* MoPt2 [Immm]: r²SCAN elastic stiffness C11 506 GPa, elastic stiffness C12 237 GPa, elastic stiffness C13 134 GPa, elastic stiffness C22 447 GPa, elastic stiffness C23 225 GPa, elastic stiffness C33 526 GPa
* Nb4Fe7Ge [P-3m1]: r²SCAN theoretical density 8.39 g cm⁻³, E_hull (compound itself excluded from the hull) 11 meV/atom, cohesive energy Ec 5.32 eV/atom, total density of states (TDOS) at EF 0.97 per eV per atom
* AmB2O4Cl [P-1]: r²SCAN density-of-states mass of conduction electrons 15 m₀, CB effective density of states at 300 K 1.4e+21 cm^-3, ΔE to next CB (same spin) 0.00 eV, energy distance to the bottom of the conduction band of opposite spin 2.52 eV, effective mass of holes 27 m₀, mh* (DOS) 16 m₀
* Pd7In [I4/mmm]: r²SCAN (remark: metallic, and in good metals electrons carry most of the heat) Pugh ratio (K/G) 4.25, longitudinal sound velocity 4.43 km/s, shear-wave speed cs 1.88 km/s, average acoustic velocity 2.12 km/s, Debye temperature (ΘD) 254 K, minimum lattice contribution to the thermal conductivity 0.73 W/m·K
* K3NaP2O6F2 [P-3m1]: r²SCAN K0 38 GPa
* Y6GeSe2S3 [C2/m]: r²SCAN wavelength of the dip in reflectivity 630 nm, R_min at the reflectivity dip 18 %
* GaN (gallium mononitride), Mo incorporated on the Ga sublattice (Mo_Ga): r2SCAN with HSE06 band edges (remark: further charges may be stable) ZPL (e⁻ capture at q = +2) 1.80 eV, reorganization energy for electron capture by the q = +2 defect 0.51 eV, avg. phonon energy (e⁻ capture at q = +2) 79 meV, lower limit of the Huang-Rhys parameter for electron capture at q = +2 6.5, classical ΔEb for nonradiative electron capture at charge +2 0.81 eV, vertical emission energy for radiative electron capture by the +2 state 1.29 eV
* RbBr2Cl [P-1], Se incorporated on the Br sublattice (Se_Br) (4-fold site), 1 in 12: r²SCAN (remark: doubtful: it includes the strain energy of another functional's geometry) substitution energy E_sub 1.15 eV
* CsTlPb2Cl6 [Amm2]: r2SCAN+rVV10 mean net atomic charge of Cs from Bader analysis 0.88 e, mean net atomic charge of Tl from Bader analysis 0.79 e, mean net atomic charge of Pb from Bader analysis 1.33 e, mean net atomic charge of Cl from Bader analysis -0.72 e
* Sc5RhAl4 [P4/mmm]: r²SCAN real dielectric function ε1(633 nm) -1.4, imaginary part of the dielectric constant at a wavelength of 633 nm 28
* PtCu4Ni2 [P-1]: SCAN+rVV10 theoretical Eg 0.00 eV
* Rh8Zn [I4/mmm]: r²SCAN μ_0M_s 0.34 T, spin polarization at EF -3 %